DFT results

DFT-r2SCAN predicts that LaMgZn2Ge2 (space group P-3m1) (remark: metallic, and in good metals electrons carry most of the heat) has a κe (Wiedemann–Franz, 300 K) of 29 W m⁻¹ K⁻¹, a bulk/shear modulus ratio of 2.54, a P-wave velocity VP of 4.27 km/s, a transverse sound velocity of 2.17 km/s, an average sound velocity of 2.43 km/s, a Debye characteristic temperature of 267 K and an amorphous limit of the lattice thermal conductivity of 0.65 W m⁻¹ K⁻¹. DFT-PBEsol gives TaNb5Mo6 (space group Immm) (+1.5% biaxial strain in the (100) plane) an average DOS within approximately ±0.4 eV of the Fermi level of 0.694 states/eV per atom, an elastic strain energy of 6.923 meV/atom and an avg. in-plane stress (+ = tension) of 4.874 GPa. r2SCAN + spin-orbit coupling gives CB electrons in Sr2Ca2P2O (space group #139) a Seebeck coefficient α for a doping density of 1e+18/cm³ at 600 K of -455 μV/K, a Seebeck coefficient α for a doping density of 1e+19/cm³ at 600 K of -261 μV/K and a Seebeck coefficient α for a doping density of 1e+20/cm³ at 600 K of -101 μV/K. r2SCAN + spin-orbit coupling gives intermetallic K2PdBi2 (space group #63) a spin splitting of the valence band of 0.00 meV, a k-linear spin-splitting coefficient of the valence band of 0.00 eV Å, a conduction-band spin splitting of 0.00 meV and a spin-splitting strength α in the conduction band of 0.00 eV Å. r2SCAN with HSE06 band edges gives an O interstitial in Ga2GeO5 (space group #63) an unpaired electron number in the q = +3 state of 1, an unpaired electron number in the q = +1 state of 1, an unpaired electron number in the q = 0 state of 0.00 and an unpaired electron number in the q = -2 state of 0.00. DFT-r2SCAN gives intermetallic LaAu5Zn (space group #119) a main component Vzz of the EFG tensor at La of -2.63 ×10²¹ V/m², an EFG asymmetry parameter η at the La site of 0.00, a La quadrupolar coupling constant CQ (absolute value) of 13.1 MHz, a highest NQR transition frequency for La of 2.81 MHz, a main component Vzz of the EFG tensor at Zn of -3.21 ×10²¹ V/m² and an EFG asymmetry parameter η at the Zn site of 0.00. r2SCAN+rVV10 predicts that Tl3Cu2Br2Cl5 (space group #139) has an enthalpy of formation of -0.93 eV atom⁻¹. DFT-HSE06 predicts that EuAgTeF (space group #129) (keeping the EuAgSeF lattice) (remark: without LO-TO splitting) has a highest phonon wavenumber at q = 0 (without LO–TO splitting) of 288 cm-1. DFT-HSE06 gives strontium aluminum fluoride (Sr5Al2F16) (space group #68) a theoretical Eg (direct) of 9.29 eV and a theoretical band gap with SOC of 9.29 eV. DFT-r2SCAN gives Ta3NiB3 (space group Cmcm) an average Ta Bader charge of 1.26 e, an average Ni Bader charge of -0.49 e and an average B Bader charge of -1.09 e. DFT-HSE06 gives a C–S defect pair (C_O–S_O) in monoclinic Ga2O3 (remark: C_O–S_O(+4) may not be converged; the host may rearrange around C_O–S_O(+4)) a metastable E(5+/4+) - E_VBM of 0.87 eV, a metastable E_CBM - E(5+/4+) of 3.31 eV, a metastable E(4+/3+) - E_VBM of 1.71 eV and a metastable E_CBM - E(4+/3+) of 2.48 eV. r2SCAN-L predicts that intermetallic WRu2Ga (space group #225) has an average DOS within approximately ±0.2 eV of the Fermi level of 1.380 states/eV per atom and a mean carrier speed at the Fermi energy of 2.085 10⁵ m/s. DFT-r2SCAN predicts that Be5Te3Se2 (space group I-4m2) (at 600 K) has a cubic force at classical thermal amplitudes (% of harmonic) of 23, a percentage share of four-phonon interactions in the scattering of heat-conducting phonons of 15 and a tunnelling contribution as a percentage of thermal conductivity of 1. DFT-r2SCAN predicts that zinc selenide (ZnSe) (space group #160) (at 300 kelvin) has a phonon thermal conductivity (κph) of 15 W m⁻¹ K⁻¹, an isotope-pure lattice thermal conductivity (LTC) of 16 W m⁻¹ K⁻¹, a lattice thermal conductivity at a grain size of 100 nm of 7.1 W m⁻¹ K⁻¹, a phonon thermal diffusivity of 8.8 mm²/s, an isochoric volumetric heat capacity of 1.73 MJ/(m³ K) and an anharmonic phonon linewidth as a percentage of phonon frequency (weighted by heat capacity) of 0.92. When ZnSe (F-43m) is measured, the thermal conductivity is 18 W/(m K) (300 K, CVD material). r2SCAN+rVV10 with HSE06 band edges predicts that the orthorhombic ThSe2 (001)/cubic GaAs (111)A interface, fit 2 has a hole barrier from ThSe2 into GaAs of -0.511 eV and an electron barrier from GaAs into ThSe2 of -0.766 eV. DFT-r2SCAN gives CeVO4F (space group C2/m) a theoretical Eg (direct) of 1.68 eV.